Calculations on KGaGeSe4 (I-4, no. 82) with optB88-vdW yield a volume of the unit cell (14 atoms) of 416.7 Å³.

Calculations on BiMnO3 (bismuth manganese trioxide) (R3, no. 146) with r2SCAN+U yield a volume of the unit cell (hexagonal axes) of 372.9 Å³ and a number of formula units Z of 6.

Calculations on TiSiS4 (P-4m2, no. 115) with SevenNet-l3i5+D3(BJ) (machine-learned potential) yield a volume of the unit cell of 131.5 Å³ and a number of formula units Z of 1.

Calculations on B2 MgLu (Pm-3m, no. 221) with MACE-MPA-0 (machine-learned potential) yield a volume of the unit cell (2 atoms) of 52.02 Å³.

Calculations on SrMn6O11 (Cmc21, no. 36) with r2SCAN+U yield a volume of the unit cell of 764.6 Å³ and a number of atoms in the cell of 72.

Calculations on W4SSe6Te (Cm, no. 8) with PET-OMat-S+D3(BJ) (machine-learned potential) yield a volume of the unit cell (24 atoms) of 487.1 Å³.

With HSE06+D3, we obtain for CGa4Cl6O (R3m, no. 160) a volume of the unit cell (hexagonal axes) of 957.1 Å³, a number of formula units Z of 3 and a volume per atom of 26.59 Å³.

With DFT-r2SCAN, we obtain for YRuGe (P4/nmm, no. 129) a volume of the unit cell of 119.0 Å³ and a number of formula units Z of 2.

Calculations on MnPtSb (F-43m) with DFT-r2SCAN yield a volume of the unit cell of 239.8 Å³, a number of formula units Z of 4 and a volume per atom of 19.99 Å³.

With r2SCAN+D3(BJ), we obtain for ReWSe3Te (P3m1) a volume of the unit cell of 127.9 Å³ and a number of formula units Z of 1.

With DFT-PBEsol, we obtain for beta-InGaO3 a volume of the unit cell of 247.7 Å³ and a number of atoms in the cell of 20.

Calculations on Fe5Co24 (I-43m, no. 217) with DFT-r2SCAN yield a volume of the unit cell of 639.2 Å³ and a number of formula units Z of 2.

Calculations on Ba2AlTaN4 (I-4, no. 82) with DFT-r2SCAN yield a volume of the unit cell of 273.8 Å³ and a number of formula units Z of 2.

Calculations on Mo3Ir3Pt (P63/m, no. 176) with r2SCAN+rVV10 yield a volume of the unit cell of 205.5 Å³ and a number of atoms in the cell of 14.

With DFT-r2SCAN, we obtain for trirutile Ta2VO6 a volume of the unit cell of 207.5 Å³ and a number of formula units Z of 2.

Calculations on ReCd11As24 (C222, no. 21) with DFT-r2SCAN yield a volume of the unit cell of 1806 Å³, a number of atoms in the cell of 72 and a volume per atom of 25.09 Å³.

Calculations on In2Al3P5 (C2, no. 5) with DFT-r2SCAN yield a volume of the unit cell of 448.4 Å³ and a number of formula units Z of 2.

Calculations on EuFe2Si2 (I4/mmm, no. 139) with PET-OMat-S (machine-learned potential) yield a volume of the unit cell (Z = 2) of 158.4 Å³ and a volume per atom of 15.84 Å³.

With DFT-r2SCAN, we obtain for ε-diindium trisulfide a volume of the unit cell (hexagonal axes) of 668.4 Å³ and a number of formula units Z of 6.

With DFT-HSE06, we obtain for MoO2 (molybdenum(IV) oxide) (Fm-3m, no. 225) a volume of the unit cell of 117.3 Å³, a number of atoms in the cell of 12 and a volume per atom of 9.779 Å³.

With PET-MAD-S 1.6 (machine-learned potential), we obtain for IrPtSi2 (P21/m, no. 11) a volume of the unit cell of 117.9 Å³, a number of formula units Z of 2 and a volume per atom of 14.74 Å³.

With PET-OMAD-S (machine-learned potential), we obtain for ZnGeN2 (R3m) a volume of the unit cell (hexagonal axes, Z = 3) of 138.0 Å³ and a volume per atom of 11.50 Å³.

Calculations on Hg2PoTe (P4/mmm, no. 123) with DFT-r2SCAN yield a volume of the unit cell of 117.6 Å³, a number of atoms in the cell of 4 and a volume per atom of 29.40 Å³.

Calculations on WMoGeSi3 (P4/mmm) with vdW-DF-cx yield a volume of the unit cell of 166.0 Å³ and a number of atoms in the cell of 12.